First-principles data

| crystal | space group | system | functional | conduction band minimum below the vacuum level [eV] |
|---|---|---|---|---|
| Sc2Ga3AlN6 | C2/m | (100) face, 13.6 Å thick film | rev-vdW-DF2 | 3.41 |